Simulation summary

We ran DFT-r2SCAN on a He interstitial (He_i) in YZrNi2 in P21/m and found that its He–host binding energy for a single guest atom is -1.87 eV, its V(host + one He atom) − V(host) is 4.8 Å3 and its change in total cell magnetisation on addition of one helium atom is 0.00 Bohr magnetons.